DFT results

Within HSE06, orthorhombic BeGdCsTe$_{3}$ (No. 63) is found to have a theoretical band gap E$_{g}$ of 1.97 eV. Within r2SCAN, tetragonal ordered Cd$_{0.8}$Zn$_{0.2}$O (No. 79) (remark: without LO-TO splitting) is found to have a highest phonon wavenumber at q = 0 (without LO–TO splitting) of 446 1/cm. Electrons in the conduction band of monoclinic MoCa$_{3}$O$_{6}$ (No. 14) was studied in HSE06+SOC, where its maximum PF/τ at 300 K with a Seebeck coefficient of at least 100 μV/K in magnitude equals 13 ×10¹⁰ W/(m K² s). double perovskite Ba₂MnWO₆ (T = 300 K) was studied in r2SCAN+U, where its frequency ω at which the normalized cumulative κ$_{L}$ of 100 nm grains reaches 50% equals 93 1/cm and its frequency ω at which the normalized cumulative κ$_{L}$ of 100 nm grains reaches 90% equals 340 1/cm. Within r2SCAN+rVV10, SnSb$_{2}$Te$_{4}$ (0001) [R-3m] on top of ZrO$_{2}$ (111) [Fm-3m] is found to have a work of separation of 0.310 J/m², a shortest interatomic distance across the interface of 3.29 Å and an interface dipole of -0.0418 eV. Na2ZnGaF8 (Cmmm) was studied in r2SCAN shifted to the HSE06 gap, where its RI at 589 nm (along a) equals 2.04, its RI at 589 nm (along b) equals 1.49 and its refractive index along the c axis at 589 nm equals 1.94. Y2VAsO8 (I-4m2) was studied in revTPSS (remark: doubtful: it includes the strain energy of another functional's geometry), where its ΔH$_{f}$ equals -2.69 eV per atom. A substitutional P impurity at the Sn site (P$_\text{Sn}$) (site 1 of 4) in trigonal ordered Si$_{0.5}$Sn$_{0.5}$ (No. 156) (substituted fraction x = 1/16) was studied in PBEsol (remark: doubtful: the moment doesn't fit the electron count, so bands are partly filled on this k-mesh), where its total magnetic moment per cell equals 0.767 μB and its max. atomic spin moment m$_{s}$ equals 0.062 μB.